According to DFT-HSE06, the (001) surface of NbP2S8 [P-4n2] (ending in 2 S over P, from the bulk band edges) has a surface electron affinity χ of 3.57 eV.

At the DFT-PBEsol level, an isolated sheet of ScCl3 shows an electron affinity χ of 4.24 eV.

According to DFT-r2SCAN, the (0 1 0) surface plane of RbNaTiO3 [C2/c, #15] (Rb termination above O, from the bulk band edges) has a surface electron affinity χ of -0.53 eV.

According to DFT-HSE06, the (1 0 -2) surface plane of Gd(SO4)(OH) [P2_1/c, #14] (O termination above O and H, from the bulk band edges) has a surface electron affinity χ of 1.26 eV.